First-principles data

Task: estimate the HSE06 result for interfacial H interstitial, TiN(111) on GaN(10-10) (3.03×10¹⁴ cm⁻²) (remark: the contact is strongly strained; the reference site may not be converged; a lone dopant may differ; an idealized interface; the same calculation in r2SCAN failed its lab check on Si and Ge).
Answer: segregation energy from bulk GaN -4.30 eV, segregation energy from bulk TiN -3.39 eV and solute energy within TiN referenced to that within GaN -0.91 eV

Task: estimate the r²SCAN+rVV10 result for Ba4KAs3O (#140).
Answer: in-plane electron effective mass m*_ab 0.67 m_e and electron mass parallel to the c-axis 6.9 m_e

Task: estimate the PET-MAD-S 1.6 (machine-learned potential) result for CuGe2As3 (#44).
Answer: volume per atom 22.1 Å^3/atom

Task: estimate the r²SCAN+U result for Mn3Na2O7 (#2) (remark: the magnetic order is undecided).
Answer: maximum local magnetic moment 2.60 μ_B, saturation magnetisation μ_0M_s 0.76 T and min(E_non-FM) − E_FM 0.0 meV per magnetic atom

Q: What does HSEsol give for Sn2TiO4 (#135)?
A: The volume per atom is 14.9 Å^3/atom.

Q: What does r²SCAN+rVV10 with HSE06 band edges give for Dy replacing Hg (DyHg) in HgMg2Te3 (#9) (in the growth regime where the defect forms most readily)?
A: The defect formation energy at the valence band maximum (q = +1) is 0.17 eV and the defect formation energy at the valence band maximum (q = -1) is 3.45 eV.

Q: What does r2SCAN give for non-crystalline tin gallium indium oxide (Sn0.71Ga0.21In0.08O1.855) (remark: a learned potential made the glass)?
A: The ε_s is 13.784.

Q: What does r2SCAN give for Mn2SrGe2 (#139)?
A: The heat of formation is -0.52 eV/atom.

Task: estimate the r2SCAN result for Nb2FeMnCa2Sr2O11F (#9).
Answer: heat of formation -2.94 eV/atom

Q: What does PBEsol+SOC give for a (110) film of FeSi (about 14 Å thick)?
A: The calculated bandgap is 0.00 eV.

Task: estimate the r2SCAN result for PtIrSc2 (#123).
Answer: modulus of elasticity in shear 56.6 GPa, elastic modulus 152 GPa, ν 0.35, density ρ 11.6 g/cm³, bulk modulus −V(∂P/∂V) 165 GPa and universal elastic anisotropy index 0.34

Q: What does r2SCAN give for Fe15Mn (#221) (remark: doubtful: the run may have ended in a false, metastable or unconverged electronic or spin state)?
A: The max. atomic spin moment m_s is 3.488 μ_B.